First-principles data

cubic perovskite thallium manganese chloride by HSEsol (remark: in its own antiferromagnetic order) => magnetic moment 0.00 μB per atom
Si2ON2 [Cmc21], N on Si's site by r2SCAN with HSE06 band edges => transition level above valence band (+1/0) 2.05 eV, transition level below conduction band (+1/0) 4.56 eV, transition level above valence band (0/-1) 3.36 eV, transition level below conduction band (0/-1) 3.24 eV, transition level above valence band (-1/-2) 3.73 eV, transition level below conduction band (-1/-2) 2.88 eV
CsMgH$_{3}$ [R$\bar{3}$m], calculated at 300 K by r²SCAN => lattice thermal conductivity (a) 4.8 W/(m K), lattice thermal conductivity (b) 4.8 W/(m K), lattice thermal conductivity (c) 4.4 W/(m K)
Na(110) coating on Al-terminated V$_{2}$AlC(0001) by r2SCAN+rVV10 => work of separation 1.00 J/m², work of adhesion (at most twice the metal's surface energy) 0.53 J/m², contact angle 0 degrees, spacing 2.79 Å
amorphous germanium-arsenic-selenium-sulfur (20 at.% Ge, 19 at.% As, 37 at.% Se and 24 at.% S) by r2SCAN+rVV10 (remark: a learned potential made the glass) => harmonic heat capacity (100 K) 0.234 J/(g K), harmonic heat capacity (150 K) 0.291 J/(g K), harmonic heat capacity (200 K) 0.322 J/(g K), harmonic heat capacity (250 K) 0.340 J/(g K), harmonic heat capacity (300 K) 0.351 J/(g K), harmonic heat capacity (400 K) 0.363 J/(g K)
Cd$_{2}$PdCl$_{8}$ [C2/m] by r2SCAN+rVV10 shifted to the HSE06 gap => computed onset above band gap 0.06 eV, onset of direct absorption at 10 per μm 2.36 eV, direct absorption at 589 nm 0.00 per μm, efficiency of an ideal solar cell 0.5 μm thick by direct absorption 15.8 %
Zn$_{3}$In$_{2}$Se$_{6}$ [R3], Sb$_\text{Se}$ defect (site 1 of 4), 1-in-18 replacement by WC => computed widest gap near the Fermi level 0.432 eV, computed gap between filled and empty levels 0.000 eV
MgCoMnO4 [P2/m] by HSE06 => electronic permittivity 4.46, refractive index 2.11, birefringence 0.551, reflectance below the gap 0.128, electronic polarisability 9.37 Å³ per formula unit
Fe$_{13}$Ge$_{3}$ (111) surface [Pm$\bar{3}$m] by r²SCAN => surface energy 2.08 J/m²
CoNiHf$_{3}$Si$_{4}$ [Cm] by PET-OMat-S (machine-learned potential) (remark: without LO-TO splitting) => highest zone-center phonon 438 cm⁻¹
SrSc$_{2}$Si$_{3}$O$_{10}$ [P2$_{1}$/m], calculated at 600 K by r²SCAN => median free path (heat carriers) 16 nm, median speed (heat carriers) 3.3 km/s, median lifetime (heat carriers) 4.8 ps
La$_{2}$In$_{3}$Bi$_{3}$ [Pmmm] by r2SCAN+rVV10 => reflectance (450 nm) 60 %, reflectance (550 nm) 64 %, reflectance (633 nm) 69 %, reflectance (650 nm) 69 %